crystal, space group, method, result
CaLa4Bi5, Immm, r2SCAN+rVV10, plasma frequency 2.20 eV; rms Fermi velocity 3.81 ×10⁵ m/s; resistivity times mean free path 42.5 ×10⁻¹⁶ Ω m²; lowest plasma frequency 1.87 eV; highest plasma frequency 2.36 eV; resistivity times mean free path along best axis 37.1 ×10⁻¹⁶ Ω m²
Pd₅Te₇, C2/m, r²SCAN, plasma frequency 3.28 eV; rms Fermi velocity 4.39 ×10⁵ m/s; resistivity times mean free path 22.0 ×10⁻¹⁶ Ω m²; lowest plasma frequency 2.76 eV; highest plasma frequency 3.58 eV; resistivity times mean free path along best axis 19.4 ×10⁻¹⁶ Ω m²
Ni3Se4, R-3m, r2SCAN+rVV10, plasma frequency 4.14 eV; rms Fermi velocity 5.35 ×10⁵ m/s; resistivity times mean free path 15.7 ×10⁻¹⁶ Ω m²; lowest plasma frequency 2.83 eV; highest plasma frequency 4.66 eV; resistivity times mean free path along best axis 12.7 ×10⁻¹⁶ Ω m²
Ir2SnGe, P21/c, r²SCAN, plasma frequency 4.09 eV; rms Fermi velocity 5.40 ×10⁵ m/s; resistivity times mean free path 17.0 ×10⁻¹⁶ Ω m²; lowest plasma frequency 3.11 eV; highest plasma frequency 5.22 eV; resistivity times mean free path along best axis 11.4 ×10⁻¹⁶ Ω m²
CuPd₉Sb₂, P4/mmm, r²SCAN, plasma frequency 2.87 eV; rms Fermi velocity 2.88 ×10⁵ m/s; resistivity times mean free path 19.6 ×10⁻¹⁶ Ω m²; lowest plasma frequency 2.68 eV; highest plasma frequency 2.96 eV; resistivity times mean free path along best axis 19.2 ×10⁻¹⁶ Ω m²
Cu3HfTe4, P-43m, r2SCAN+rVV10, plasma frequency 2.57 eV; rms Fermi velocity 3.16 ×10⁵ m/s; resistivity times mean free path 24.4 ×10⁻¹⁶ Ω m²
Ce₄O₄Se₃, Amm2, r²SCAN, plasma frequency 1.13 eV; rms Fermi velocity 1.74 ×10⁵ m/s; resistivity times mean free path 132 ×10⁻¹⁶ Ω m²; lowest plasma frequency 0.15 eV; highest plasma frequency 1.93 eV; resistivity times mean free path along best axis 49.6 ×10⁻¹⁶ Ω m²
Sm-type Ho, -, r²SCAN, plasma frequency 3.00 eV; rms Fermi velocity 3.86 ×10⁵ m/s; resistivity times mean free path 21.8 ×10⁻¹⁶ Ω m²; lowest plasma frequency 1.72 eV; highest plasma frequency 3.46 eV; resistivity times mean free path along best axis 16.5 ×10⁻¹⁶ Ω m²
AlGeRu₂, P4/mmm, r²SCAN, plasma frequency 6.43 eV; rms Fermi velocity 6.73 ×10⁵ m/s; resistivity times mean free path 9.74 ×10⁻¹⁶ Ω m²; lowest plasma frequency 6.07 eV; highest plasma frequency 6.61 eV; resistivity times mean free path along best axis 9.36 ×10⁻¹⁶ Ω m²
AuV₇, I4/mmm, r²SCAN, plasma frequency 3.93 eV; rms Fermi velocity 3.52 ×10⁵ m/s; resistivity times mean free path 11.9 ×10⁻¹⁶ Ω m²; lowest plasma frequency 3.79 eV; highest plasma frequency 3.99 eV; resistivity times mean free path along best axis 11.4 ×10⁻¹⁶ Ω m²
CrRh₇, Fm3̄m, r²SCAN, plasma frequency 8.06 eV; rms Fermi velocity 5.74 ×10⁵ m/s; resistivity times mean free path 4.59 ×10⁻¹⁶ Ω m²; spin polarisation of current 22 %
S₂Sc₅, C2/c, r²SCAN, plasma frequency 1.69 eV; rms Fermi velocity 1.62 ×10⁵ m/s; resistivity times mean free path 30.5 ×10⁻¹⁶ Ω m²; lowest plasma frequency 1.28 eV; highest plasma frequency 2.25 eV; resistivity times mean free path along best axis 17.9 ×10⁻¹⁶ Ω m²